Calculated properties

Task: estimate the r²SCAN+rVV10 with HSE06 band edges result for a Pt(111)/Sr-terminated SrZrO3(101) stack.
Answer: electron injection barrier 2.51 eV

Q: What does r²SCAN+rVV10 with HSE06 band edges give for Mg(0001) on LaScO3(100) (orthorhombic perovskite structure)?
A: The electron injection barrier is 1.50 eV.

Task: estimate the r²SCAN+rVV10 with HSE06 band edges result for a film of B2 HoHg(110) on γ-Sr2GeSe4(100), lattice match 2 (remark: this method failed a lab check: a barrier's change between two metals on one substrate; 4f levels left out).
Answer: electron injection barrier 0.797 eV and hole injection barrier 1.84 eV

Q: What does r²SCAN+rVV10 with HSE06 band edges give for a film of hexagonal NbN(10-10) on orthorhombic SrSnO3(010) (remark: this method failed a lab check: a barrier's change between two metals on one substrate)?
A: The electron injection barrier is 1.26 eV and the hole injection barrier is 2.32 eV.

Task: estimate the r²SCAN+rVV10 with HSE06 band edges result for a film of cubic TmMg(110) on tetragonal FeGa3(101) (remark: this method failed a lab check: a barrier's change between two metals on one substrate; 4f levels left out).
Answer: electron injection barrier 0.38 eV and hole injection barrier 0.54 eV

Q: What does r2SCAN meta-GGA give for Sb in place of Ge or Si at the interface of NiSi0.5Ge0.5(010) on Si0.5Ge0.5(001) (1.62×10¹⁴ per cm²) (remark: an idealized interface; this method failed its lab check)?
A: The electron Schottky barrier height is 0.37 eV and the SBH for holes is 0.23 eV.

Task: estimate the r²SCAN+rVV10 with HSE06 band edges result for Pnma PtSi(100) on Pnma MoO3(100) (remark: this method failed a lab check: a barrier's change between two metals on one substrate).
Answer: electron injection barrier 0.244 eV and hole injection barrier 2.96 eV

Task: estimate the r²SCAN with HSE06 band edges result for YGa on 3C-SiC(110) (remark: this method failed its lab check).
Answer: electron injection barrier 0.42 eV and hole injection barrier 1.80 eV

Task: estimate the r²SCAN with HSE06 band edges result for c-BN(001) with a LaOs2 overlayer (remark: this method failed its lab check).
Answer: electron injection barrier 4.23 eV and hole injection barrier 1.55 eV

Q: What does r²SCAN+rVV10 with HSE06 band edges give for a film of Cu3Au-type NbIr3(111) on hexagonal AlN(11-20) (remark: this method failed a lab check: a barrier's change between two metals on one substrate)?
A: The electron injection barrier is 3.08 eV and the hole injection barrier is 2.56 eV.

Task: estimate the r²SCAN with HSE06 band edges result for SiGe(110) with an ErSi overlayer (remark: 4f levels left out).
Answer: electron injection barrier 0.703 eV and hole injection barrier 0.332 eV

Q: What does r²SCAN+rVV10 with HSE06 band edges give for a film of L12 TmIn3(110) on monoclinic HfO2(11-1), lattice match 2 (remark: this method failed a lab check: a barrier's change between two metals on one substrate; 4f levels left out)?
A: The electron injection barrier is 1.14 eV and the hole injection barrier is 4.52 eV.

Task: estimate the r²SCAN+rVV10 with HSE06 band edges result for a film of orthorhombic V3B4(001) on trigonal Hf2N2S(0001) (remark: this method failed a lab check: a barrier's change between two metals on one substrate).
Answer: electron injection barrier 0.18 eV and hole injection barrier 1.57 eV

Task: estimate the r²SCAN with HSE06 band edges result for Si(110) with a Sr5Ge3 overlayer.
Answer: electron injection barrier 0.56 eV and hole injection barrier 0.56 eV

Task: estimate the r²SCAN+rVV10 with HSE06 band edges result for a Sn(100)/tetragonal zirconia-structured ZrO2(101) stack.
Answer: electron injection barrier 1.41 eV

Task: estimate the r²SCAN+rVV10 with HSE06 band edges result for Bi(0001) on MgWO4(010) (wolframite structure).
Answer: electron injection barrier 1.25 eV

Task: estimate the r²SCAN with HSE06 band edges result for GaAs(001) with a Tm overlayer (remark: this method failed a lab check: a barrier's change between two contacts on one III–V crystal; this method failed a lab check: a barrier's change between two nitrides or other such compounds on Si or Ge; 4f levels left out).
Answer: electron injection barrier 0.06 eV and hole injection barrier 1.17 eV
As measured, Tm on GaAs has a Schottky barrier for electrons of 0.72 eV (film, 1e+16 carriers per cm³, MOCVD-grown GaAs, metal deposited in UHV, I-V).

Q: What does r²SCAN with HSE06 band edges give for Pt3In on Ga2AsSb(001) (remark: this method failed its lab check)?
A: The electron injection barrier is 0.23 eV and the hole injection barrier is 0.18 eV.

Task: estimate the r²SCAN+rVV10 with HSE06 band edges result for a film of hexagonal NiSb(0001) on zircon-type HfSiO4(100) (remark: this method failed a lab check: a barrier's change between two metals on one substrate).
Answer: electron injection barrier 2.39 eV and hole injection barrier 4.90 eV

Q: What does r²SCAN+rVV10 with HSE06 band edges give for a film of body-centered cubic Ta(110) on PuBr3-type DyCl3(010) (remark: this method failed a lab check: a barrier's change between two metals on one substrate; 4f levels left out)?
A: The electron injection barrier is 0.231 eV and the hole injection barrier is 4.55 eV.

Task: estimate the r²SCAN with HSE06 band edges result for Si(001) with a Ta2Si overlayer, with N segregation (remark: this method failed its lab check).
Answer: electron injection barrier 0.40 eV and hole injection barrier 0.72 eV

Task: estimate the r²SCAN+rVV10 with HSE06 band edges result for monolayer SnSe on Sb(0001) (remark: this method failed a lab check: a barrier's change between two contacts, against spectra).
Answer: electron injection barrier 0.823 eV and hole injection barrier 0.722 eV

Task: estimate the r²SCAN+rVV10 with HSE06 band edges result for a film of cubic VN(100) on orthorhombic ScAlN2(100) [wurtzite (11-20)] (remark: this method failed a lab check: a barrier's change between two metals on one substrate).
Answer: electron injection barrier 1.75 eV and hole injection barrier 2.46 eV

Q: What does r²SCAN with HSE06 band edges give for AlGaAs2(110) with a ScAs overlayer (remark: this method failed a lab check: a barrier's change between two contacts on one III–V crystal; this method failed a lab check: a barrier's change between two nitrides or other such compounds on Si or Ge)?
A: The electron injection barrier is 1.14 eV and the hole injection barrier is 0.602 eV.